Computed values

- Rb3Ho2SbTe6 [C2/m]: r2SCAN+rVV10 nearest neighbours (Ho–Te) 3.08 Å, nearest neighbours (Sb–Te) 3.08 Å, nearest neighbours (Rb–Te) 3.62 Å